{"compound": "Rb3NaBe2F8", "space_group": "P-3m1", "method": "HSE06", "calculated electronic band gap [eV]": 9.07}
{"compound": "Ca2Os2SiGeC", "space_group": "Cm", "method": "r2SCAN", "calculated electronic band gap [eV]": 0.00}
{"compound": "tetragonal In4AlSb5", "space_group": "I-4m2, no. 119", "method": "HSE06", "calculated electronic band gap [eV]": 0.64}
{"compound": "36H-SiC", "space_group": "P3m1", "method": "PBEsol", "calculated electronic band gap [eV]": 1.73, "experiment": "SiC (α (hexagonal), P63mc): band gap 3.0 eV"}
{"compound": "Y3Cu2Ge3", "space_group": "Cmcm", "method": "r2SCAN", "calculated electronic band gap [eV]": 0.00}
{"compound": "monoclinic C6H2Cl4", "space_group": "P21/c, no. 14", "method": "HSE06", "calculated electronic band gap [eV]": 4.49}
{"compound": "Ni8Ir2Ge", "space_group": "C2/m", "method": "HSE06", "calculated electronic band gap [eV]": 0.00}
{"compound": "BaAgP", "space_group": "Cmcm", "method": "SCAN0", "calculated electronic band gap [eV]": 1.50}
{"compound": "rhombohedral Tl4CePu3S8", "space_group": "R-3m, no. 166", "method": "HSE06", "calculated electronic band gap [eV]": 2.36}
{"compound": "monoclinic BaHfN2O8", "space_group": "C2/m, no. 12", "method": "WC", "calculated electronic band gap [eV]": 3.13}
{"compound": "monoclinic Y2InCu3O6", "space_group": "C2/m, no. 12", "system": "external pressure of 4 GPa", "method": "DD-RSH-CAM+SOC", "calculated electronic band gap [eV]": 4.19}
{"compound": "monoclinic gold monofluoride (AuF)", "space_group": "P21/m, no. 11", "method": "HSE06", "calculated electronic band gap [eV]": 0.12}
{"compound": "monoclinic Rb2NaBAs2", "space_group": "C2/m, no. 12", "method": "HSE06", "calculated electronic band gap [eV]": 2.13}
{"compound": "tetragonal Nb2Mn", "space_group": "I4/mmm, no. 139", "method": "HSE06", "calculated electronic band gap [eV]": 0.00}
{"compound": "InS", "space_group": "P63/mmc", "method": "r2SCAN+rVV10", "calculated electronic band gap [eV]": 1.17, "experiment": "InS (orthorhombic, Pnnm): band gap 2.07 eV (4.2 K)"}
{"compound": "tetragonal beryllium selenide (BeSe)", "space_group": "P42/mnm, no. 136", "system": "ε_[001] = -1%, uniaxial", "method": "PBEsol0", "calculated electronic band gap [eV]": 4.25, "experiment": "unstrained BeSe (adamantine, F-43m): band gap 4.3 eV (300 K)"}
{"compound": "rhombohedral Tl3Pu3TiS8", "space_group": "R-3m, no. 166", "method": "HSE06", "calculated electronic band gap [eV]": 1.34}
{"compound": "monoclinic Rb2RuF8", "space_group": "C2/m, no. 12", "method": "HSE06", "calculated electronic band gap [eV]": 3.51}
{"compound": "cinnabar-type cadmium(II) telluride", "space_group": "P3121, no. 152", "system": "ε_[1-100] = +1%, uniaxial", "method": "TASK", "calculated electronic band gap [eV]": 1.13, "experiment": "unstrained CdTe (F-43m): band gap 1.56 eV (0 K)"}
{"compound": "alpha-gallium germanium telluride", "method": "GW (G₀W₀@r2SCAN)", "calculated electronic band gap [eV]": 1.11}
{"compound": "monoclinic Pt5Ge", "space_group": "C2/m, no. 12", "method": "HSE03", "calculated electronic band gap [eV]": 0.00}
{"compound": "tetragonal CaAl2Se4", "space_group": "I422, no. 97", "method": "HSE06", "calculated electronic band gap [eV]": 3.74}
{"compound": "monoclinic Tl2Re3S6", "space_group": "C2/c, no. 15", "method": "an optimally tuned hybrid with spin-orbit coupling", "calculated electronic band gap [eV]": 1.71}
{"compound": "tetragonal PtAu2Zn3", "space_group": "P4/mmm, no. 123", "method": "HSE06", "calculated electronic band gap [eV]": 0.00}
{"compound": "orthorhombic Rb3ReO4", "space_group": "Imm2, no. 44", "method": "HSEsol", "calculated electronic band gap [eV]": 3.00}
{"compound": "trigonal BaMoSbO6", "space_group": "P312, no. 149", "method": "r2SCAN+U", "calculated electronic band gap [eV]": 1.78}
{"compound": "cubic Ti3Te", "space_group": "Pm-3n, no. 223", "method": "r2SCAN", "calculated electronic band gap [eV]": 0.00}
{"compound": "orthorhombic ZrCu2Ge2", "space_group": "Fmmm, no. 69", "method": "HSE06", "calculated electronic band gap [eV]": 0.00}
{"compound": "tetragonal Ta2NbIr", "space_group": "P42/mmc, no. 131", "method": "PBEsol", "calculated electronic band gap [eV]": 0.00}
{"compound": "Sr3Nb5O15", "space_group": "P4/mbm", "method": "HSE06", "calculated electronic band gap [eV]": 0.00}
{"compound": "omega-phase titanium", "system": "ε_[1-100] = +2.4%, uniaxial", "method": "r2SCAN", "calculated electronic band gap [eV]": 0.00, "experiment": "unstrained Ti (hexagonal): band gap 0 eV (a metal, no gap)"}
{"compound": "rhombohedral LaClAt2", "space_group": "R3m, no. 160", "system": "+3% (0001) biaxial strain, out-of-plane dimension fixed", "method": "N12-SX", "calculated electronic band gap [eV]": 2.84}